Q: What does HSE06 give for CsAlF4·2H2O [C2/c]?
A: The calculated band-gap energy is 8.64 eV.